{"compound": "Sc4MgRh2Pd", "space_group": "R-3m, No. 166", "method": "r2SCAN meta-GGA", "interband ε2 (3 eV)": 11, "interband ε2 (5 eV)": 11}
{"compound": "Ca2Ni12Ge7", "space_group": "P-6", "method": "r2SCAN meta-GGA", "electrons per atom (filled shells, Ni 3d)": 8.9, "band centre from the Fermi level (filled shells, Ni 3d) [eV]": -2.05, "electrons per atom (filled shells, Ge 4s)": 1.5, "band centre from the Fermi level (filled shells, Ge 4s) [eV]": -9.46, "electrons per atom (filled shells, Ge 4p)": 3.3, "band centre from the Fermi level (filled shells, Ge 4p) [eV]": -3.89}
{"compound": "Y2FeGe2", "space_group": "C2/m, No. 12", "method": "r2SCAN meta-GGA", "elastic constant (C46) [GPa]": 4.3}
{"compound": "Hf4Pt3Au", "space_group": "Pm", "method": "r2SCAN meta-GGA", "volume [Å³ per atom]": 18.9}
{"compound": "PdF4", "space_group": "Fdd2, No. 43", "system": "Cu at an interstitial site (Cu_i), in equilibrium with the phases into which the crystal would decompose", "method": "r2SCAN with HSE06 band edges", "remark": "further charges may be stable", "formation energy with Fermi level in mid gap [eV]": 1.66}
{"compound": "C14H9MnO7", "space_group": "P-1", "method": "r2SCAN+rVV10", "electrons per atom (filled shells, Mn 3d)": 5.9, "band centre from the valence band top (filled shells, Mn 3d) [eV]": -1.43, "electrons per atom (filled shells, H 1s)": 0.7, "band centre from the valence band top (filled shells, H 1s) [eV]": -5.09, "electrons per atom (filled shells, C 2p)": 2.5, "band centre from the valence band top (filled shells, C 2p) [eV]": -4.91}
{"compound": "non-crystalline W0.62Zn0.38", "method": "r2SCAN meta-GGA", "remark": "a learned potential made the glass; some cells are partly ordered", "harmonic heat capacity (100 K) [J/(g K)]": 0.124, "harmonic heat capacity (150 K) [J/(g K)]": 0.150, "harmonic heat capacity (200 K) [J/(g K)]": 0.162, "harmonic heat capacity (250 K) [J/(g K)]": 0.168, "harmonic heat capacity (300 K) [J/(g K)]": 0.171, "harmonic heat capacity (400 K) [J/(g K)]": 0.175}
{"compound": "Ti3AuAl2", "space_group": "Cmmm", "method": "r2SCAN meta-GGA", "calculated band gap with spin-orbit coupling [eV]": 0.00}
{"compound": "Sr0.5Ba0.5Bi2Ta2O9", "space_group": "I4/mmm, No. 139", "system": "statistically disordered mixed crystal", "method": "HSE06 hybrid DFT", "remark": "The cell didn't keep the structure that is given, since the atoms of one kind of site moved 0.47 Å together, so its values are those of a distorted form", "calculated band gap with spin-orbit coupling [eV]": 3.33, "calculated least direct gap [eV]": 3.88}
{"compound": "Cu5Zn4Te3O18", "space_group": "C2/c, No. 15", "method": "r2SCAN meta-GGA", "formation energy [eV per atom]": -1.11}
{"compound": "KCd2Zn2As2P", "space_group": "R-3m", "method": "r2SCAN meta-GGA", "electron density of states mass [m_e]": 0.088, "effective density of conduction states at 300 K [per cm³]": 6.6e+17, "distance to the next conduction band [eV]": 0.49, "hole mass [m_e]": 0.54, "hole density of states mass [m_e]": 1.2, "effective density of valence states at 300 K [per cm³]": 3.1e+19}
{"compound": "romarchite (SnO)", "system": "F–F complex (F_O–F_O)", "method": "r2SCAN meta-GGA", "lowest energy found relative to the nearest pair (charge +2, 3.81 Å apart) [eV]": 0.18, "lowest energy found relative to the nearest pair (charge +2, 4.94 Å apart) [eV]": -0.01}
{"compound": "C12H10O2S2", "space_group": "P21/c", "method": "r2SCAN+rVV10", "energy above hull [meV/atom]": 203, "cohesive energy [eV/atom]": 5.03, "density [g/cm³]": 1.56}
{"compound": "BaLu2O4", "space_group": "Fd-3m, No. 227", "system": "valence-band holes", "method": "r2SCAN with spin–orbit coupling", "Seebeck coefficient at 600 K (doping 1e+18 per cm³) [μV/K]": 798, "Seebeck coefficient at 600 K (doping 1e+19 per cm³) [μV/K]": 600, "Seebeck coefficient at 600 K (doping 1e+20 per cm³) [μV/K]": 402, "Seebeck coefficient at 600 K (doping 1e+21 per cm³) [μV/K]": 204}
{"compound": "CsPbBiF6", "space_group": "P312, No. 149", "method": "GGA-PBEsol", "volume [Å³ per atom]": 24.3}
{"compound": "K2HgSiTe4", "space_group": "I-42m, No. 121", "method": "PBE0", "calculated band gap [eV]": 2.25}
{"compound": "Al5C3N", "space_group": "P6_3/mmc, No. 194", "method": "r2SCAN shifted to the HSE06 gap", "calculated onset above band gap [eV]": 1.50, "onset of direct absorption at 10 per μm [eV]": 4.54, "direct absorption at 589 nm [per μm]": 0.00, "efficiency of an ideal solar cell 0.5 μm thick by direct absorption [%]": 0.3}
{"compound": "Sn2OClF", "space_group": "Cmme, No. 67", "method": "r2SCAN meta-GGA", "energy above hull [meV/atom]": 39, "cohesive energy [eV/atom]": 3.91, "density [g/cm³]": 5.25, "formation energy with spin-orbit coupling [eV/atom]": -1.590}
{"compound": "CsSrCl3", "space_group": "P4/mbm", "system": "electrons", "method": "HSE06 with spin–orbit coupling", "Seebeck coefficient at 300 K (doping 1e+18 per cm³) [μV/K]": -380, "Seebeck coefficient at 300 K (doping 1e+19 per cm³) [μV/K]": -191, "Seebeck coefficient at 300 K (doping 1e+20 per cm³) [μV/K]": -57}
{"compound": "Cu2In3Bi", "space_group": "Fmm2, No. 42", "method": "GGA-PBEsol", "lowest optical phonon at the zone centre (negative if imaginary) [cm⁻¹]": 63.14}
{"compound": "double perovskite Sr2YTaO6", "method": "r2SCAN meta-GGA", "shear modulus [GPa]": 79.8, "Young's modulus [GPa]": 203, "Poisson ratio": 0.27, "density [g/cm³]": 6.38, "hydrostatic bulk modulus [GPa]": 150, "universal anisotropy index": 0.11}
{"compound": "BiAl2Se4", "space_group": "P4/nnc, No. 126", "system": "valence-band holes", "method": "HSE06 with spin–orbit coupling", "Seebeck coefficient at 300 K (doping 1e+18 per cm³) [μV/K]": 708, "Seebeck coefficient at 300 K (doping 1e+19 per cm³) [μV/K]": 509, "Seebeck coefficient at 300 K (doping 1e+20 per cm³) [μV/K]": 312, "Seebeck coefficient at 300 K (doping 1e+21 per cm³) [μV/K]": 121}
{"compound": "Nb2TiSiC4", "space_group": "P3m1, No. 156", "system": "+3% shear strain between [1-100] and [0001]", "method": "r2SCAN meta-GGA", "remark": "without LO-TO splitting", "highest zone-center phonon [cm⁻¹]": 734}
{"compound": "MgTi2C", "space_group": "P63/mmc", "method": "GGA-PBEsol", "remark": "without LO-TO splitting", "highest zone-center phonon [cm⁻¹]": 654}
{"compound": "Fr3BrF2", "space_group": "Immm, No. 71", "method": "r2SCAN+rVV10", "distance to the next valence band [eV]": 0.03}
{"compound": "Ca2Zn7Ga", "space_group": "P-4m2, No. 115", "method": "r2SCAN meta-GGA", "states at the Fermi level per eV per atom of its element (Ca 3d)": 0.59, "states at the Fermi level per eV per atom of its element (Zn 3d)": 0.008, "states at the Fermi level per eV per atom of its element (Ga 4s)": 0.042, "states at the Fermi level per eV per atom of its element (Ga 4p)": 0.47}
{"compound": "Zn3GaRhO6", "space_group": "R3m", "system": "at 300 K", "method": "r2SCAN meta-GGA", "lattice thermal conductivity [W/(m K)]": 30, "isotopically pure lattice thermal conductivity [W/(m K)]": 32, "lattice thermal conductivity in 100 nm grains [W/(m K)]": 16, "lattice thermal diffusivity [mm²/s]": 11, "isochoric heat capacity [MJ/(m³ K)]": 2.83, "heat capacity weighted anharmonic linewidth percent of frequency": 1.0}
{"compound": "La3Au3Sb4", "space_group": "I-43d, No. 220", "method": "HSE06 with spin–orbit coupling", "undoped conductivity over relaxation time (600 K) [×10¹⁸ per Ω m s]": 0.0052, "undoped conductivity over relaxation time (900 K) [×10¹⁸ per Ω m s]": 0.11}
{"compound": "BiMgO(PO4)", "space_group": "P2_1/c, No. 14", "method": "r2SCAN shifted to the HSE06 gap with spin–orbit coupling", "refractive index at long wavelengths": 1.89, "electronic permittivity": 3.59, "refractive index at 589 nm": 1.94, "birefringence at long wavelengths": 0.056, "birefringence at 589 nm": 0.061, "Abbe number": 31}
{"compound": "Ta3Cr2Ru", "space_group": "P4/mmm", "method": "r2SCAN meta-GGA", "resistivity times mean free path along worst axis [×10⁻¹⁶ Ω m²]": 17.2, "spin polarisation of current [%]": -21}
{"compound": "PtP2", "space_group": "Pnnm, No. 58", "method": "r2SCAN meta-GGA", "mean on site force constant (Pt) [N/m]": 332, "mean on site force constant (P) [N/m]": 266}
{"compound": "CaAu4Zn6", "space_group": "P-6m2, No. 187", "method": "r2SCAN meta-GGA", "absorption of a small sphere in water (400 to 700 nm) [μm²/μm³]": 13, "absorption of a small sphere in water (700 to 1350 nm) [μm²/μm³]": 2.0}